Calculated properties

Ti2W in P21/m; DFT (PBEsol); volume of the unit cell (6 atoms): 96.64 Å³
GeSi9 in R3m; HSE06+D3; conventional cell volume (hexagonal axes): 593.1 Å³; number of formula units Z: 3
EuMg(CO3)2 in R-3; r2SCAN meta-GGA; cell volume V (hexagonal axes): 343.2 Å³; number of atoms in the cell: 30; volume per atom: 11.44 Å³
Li2PtSi3 in Cmcm; r2SCAN meta-GGA; unit cell volume: 351.6 Å³; number of formula units Z: 4
CaAu3Al2 in Pnma; r2SCAN meta-GGA; unit cell volume: 480.7 Å³; number of atoms in the cell: 24; volume per atom: 20.03 Å³
Ga4PbSi in R3m; PET-OMat-S (machine-learned potential); unit cell volume (hexagonal axes): 402.9 Å³; number of formula units Z: 3
PdPtNi2GeSi in P4mm; MACE-MPA-0 (machine-learned potential); unit-cell volume (6 atoms): 80.38 Å³; volume per atom: 13.40 Å³
SrCaAg2As2 in P-3m1; AM05; unit cell volume: 137.7 Å³; number of formula units Z: 1
LiSbN2 in I41/amd; r2SCAN+rVV10; conventional cell volume (16 atoms): 171.5 Å³
Li3S2 in R-3; r2SCAN meta-GGA; cell volume (hexagonal axes): 506.7 Å³; number of atoms in the cell: 30; volume per atom: 16.89 Å³
Pt7Sn in Fm-3m; OFR2; unit cell volume (32 atoms): 500.1 Å³
Ag2PdBr6 in P-31m; r2SCAN+rVV10; unit-cell volume (Z = 1): 252.1 Å³; volume per atom: 28.01 Å³
cadmium zirconate in R-3; MACE-MPA-0 (machine-learned potential); cell volume V (hexagonal axes, Z = 6): 416.5 Å³
beta-Si3N4 in P63/m; non-SCC DFTB (tight binding); conventional cell volume: 146.5 Å³; number of formula units Z: 2; volume per atom: 10.46 Å³
K2SeBr6 in Fm-3m; DFT (PBEsol); unit cell volume: 1109 Å³; number of atoms in the cell: 36
GaAl2BN4 in P3m1; r2SCAN-L; volume of the conventional unit cell: 76.85 Å³; number of formula units Z: 1